DFT results

YCo2Al3Si2O12 [I41/acd]
functional: r2SCAN+U
density: 4.47 g/cm³
energy above competing phases: 40 meV/atom

SnS2 (0001) on a RuSb2 (110) substrate
functional: r2SCAN+rVV10 with HSE06 band edges
valence offset (film less substrate): -1.39 eV
conduction offset (film less substrate): 0.37 eV

IrNiRhSc [Pmmm, no. 47]
functional: r2SCAN meta-GGA
elastic constant (C11): 270 GPa
elastic constant (C12): 169 GPa
elastic constant (C13): 180 GPa
elastic constant (C22): 306 GPa
elastic constant (C23): 150 GPa
elastic constant (C33): 305 GPa

AuPd8Zn2 [C2/m, no. 12]
functional: r2SCAN meta-GGA
mean interband ε2 from 800 to 2500 nm: 52

Cu3GaSr4 [Pmm2, no. 25]
functional: r2SCAN meta-GGA
reflectance (450 nm): 44 %
reflectance (550 nm): 59 %
reflectance (633 nm): 59 %
reflectance (650 nm): 60 %

Cl4MgTl2 [C2/m, no. 12]
functional: vdW-DF-C09
calculated smallest direct gap: 3.726 eV

melt-quenched amorphous HfO2-Sc2O3-TiO2 (16.3 mol% TiO2 and 8.7 mol% Sc2O3, balance HfO2)
functional: r2SCAN+rVV10
remark: a learned potential made the glass
electronic dielectric constant: 4.48
static dielectric constant: 20.1

Cr2K2S6Ti [C2/m, no. 12]
functional: r2SCAN meta-GGA
electron effective mass: 3.70 electron masses

F4MgSr [P21/c, no. 14]
functional: r2SCAN meta-GGA
remark: has imaginary modes
most imaginary phonon frequency: -13 cm-1
highest phonon frequency: 566 cm-1
highest longitudinal phonon frequency at gamma: 565 cm-1

NbSi8Ti6Zr [P2/m, no. 10], neutral V_Ti (site 3 of 4), 32-atom supercell
functional: r2SCAN meta-GGA
mean outward shift of the defect site's first shell of neighbours: -0.075 Å
largest shift of a host atom: 0.243 Å

Cs2Pt3S4 [Fmmm], at 600 K
functional: r2SCAN+rVV10
median speed (heat carriers along the best direction): 1.4 km/s
median lifetime (heat carriers along the best direction): 4.7 ps

Ga2MgTe4 [I-4, no. 82]
functional: r2SCAN with spin–orbit coupling
undoped carriers of each sign (900 K): 7.9e+15 per cm³

BaCuSF [P4/nmm]
functional: revPBE+D3
volume: 18.5 Å³ per atom

CuZn5 [Cm, no. 8]
functional: r2SCAN meta-GGA
remark: metallic, and in good metals electrons carry most of the heat
bulk over shear modulus: 1.81
longitudinal sound speed: 4.83 km/s
transverse sound speed: 2.72 km/s
mean sound speed: 3.03 km/s
Debye temperature: 379 K
minimum lattice thermal conductivity: 1.0 W/(m K)

6H-SiC (0001) contacted by ZrGa2
functional: r2SCAN meta-GGA
interface energy: 1.99 J/m²

Cd2CuInSe4 [I-42m, no. 121]
functional: r2SCAN+rVV10
shear modulus: 18 GPa
Young's modulus: 49 GPa